Computed values

- BaCaSe₆ (space group Amm2, #38): HSE12s cell volume V 505.0 Å³, number of formula units Z 2